Calculations on plumbous oxide (PbO) [I4/m] with r²SCAN+rVV10 yield a bulk-to-shear modulus ratio of 2.91, a longitudinal elastic wave velocity (v_l) of 1.94 km s⁻¹, a shear wave velocity of 0.94 km s⁻¹, a Debye sound velocity v_D of 1.06 km s⁻¹, a Debye temperature of 112 K and a glass limit of κ_lat of 0.27 W/m·K.

With DFT (r2SCAN), we obtain for Al₅Ir₄Ta [P4/mmm] (remark: metallic, and in good metals electrons carry most of the heat) a bulk-to-shear modulus ratio of 1.76, a longitudinal elastic wave velocity (v_l) of 5.56 km s⁻¹, a shear wave velocity of 3.16 km s⁻¹, a Debye sound velocity v_D of 3.51 km s⁻¹, a Debye temperature of 434 K and a glass limit of κ_lat of 1.1 W/m·K.

Calculations on Sn₃NiY₂ [Cm] with DFT (r2SCAN) (remark: metallic, and in good metals electrons carry most of the heat) yield a bulk-to-shear modulus ratio of 2.42, a longitudinal elastic wave velocity (v_l) of 4.14 km s⁻¹, a shear wave velocity of 2.14 km s⁻¹, a Debye sound velocity v_D of 2.40 km s⁻¹, a Debye temperature of 250 K and a glass limit of κ_lat of 0.58 W/m·K.

With DFT (r2SCAN), we obtain for Zr3Pd2Zn [P4mm] (remark: metallic, and in good metals electrons carry most of the heat) a bulk-to-shear modulus ratio of 2.92, a longitudinal elastic wave velocity (v_l) of 4.80 km s⁻¹, a shear wave velocity of 2.33 km s⁻¹, a Debye sound velocity v_D of 2.62 km s⁻¹, a Debye temperature of 294 K and a glass limit of κ_lat of 0.75 W/m·K.

Calculations on Cd₂Ba₃As₄ [C2/m] with r²SCAN+rVV10 (remark: metallic, and in good metals electrons carry most of the heat) yield a bulk-to-shear modulus ratio of 1.67, a longitudinal elastic wave velocity (v_l) of 3.76 km s⁻¹, a shear wave velocity of 2.17 km s⁻¹, a Debye sound velocity v_D of 2.41 km s⁻¹, a Debye temperature of 232 K and a glass limit of κ_lat of 0.47 W/m·K.

Calculations on Hf5N4 [I4/m] with DFT (r2SCAN) (remark: metallic, and in good metals electrons carry most of the heat) yield a bulk-to-shear modulus ratio of 1.86, a longitudinal elastic wave velocity (v_l) of 5.52 km s⁻¹, a shear wave velocity of 3.09 km s⁻¹, a Debye sound velocity v_D of 3.43 km s⁻¹, a Debye temperature of 437 K and a glass limit of κ_lat of 1.2 W/m·K.

Calculations on KS₃ [P2₁/c] with r²SCAN+rVV10 yield a bulk-to-shear modulus ratio of 1.92, a longitudinal elastic wave velocity (v_l) of 3.40 km s⁻¹, a shear wave velocity of 1.88 km s⁻¹, a Debye sound velocity v_D of 2.10 km s⁻¹, a Debye temperature of 209 K and a glass limit of κ_lat of 0.45 W/m·K.

With DFT (r2SCAN), we obtain for InZn₂RhSc₄ [R-3m] (remark: metallic, and in good metals electrons carry most of the heat) a bulk-to-shear modulus ratio of 2.13, a longitudinal elastic wave velocity (v_l) of 5.07 km s⁻¹, a shear wave velocity of 2.73 km s⁻¹, a Debye sound velocity v_D of 3.04 km s⁻¹, a Debye temperature of 340 K and a glass limit of κ_lat of 0.82 W/m·K.